[r2SCAN+rVV10 and r2SCAN] InSbSe (space group Pm) (remark: signs depend on the cell's orientation): piezoelectric stress coefficient e31 = -0.15 C/m², piezoelectric stress coefficient e32 = -0.09 C/m², piezoelectric stress coefficient e33 = -0.25 C/m², piezoelectric stress coefficient e35 = -0.02 C/m²
[MACE-MPA-0 (machine-learned potential)] AgAsHgO4 (space group I-4): elastic stiffness coefficient c44 = 4.99 GPa, VRH Poisson's ratio = 0.378, longitudinal acoustic velocity (polycrystalline average) = 2.663 km/s, aggregate shear-wave velocity V_S = 1.179 km/s, Debye temperature from elastic constants = 152.1 K
[r2SCAN with HSE06 band edges] BaCuFSe (space group P4/nmm), point defect Ni_Cu: emission FWHM at room temperature for hole capture in charge state -1 = 0.32 eV
[r2SCAN meta-GGA] Cd3Na2O14P4 (space group P-1): stiffness matrix element C11 = 144 GPa, stiffness matrix element C12 = 52.7 GPa, stiffness matrix element C13 = 58.2 GPa, stiffness matrix element C22 = 89.6 GPa, stiffness matrix element C23 = 66.2 GPa, stiffness matrix element C33 = 129 GPa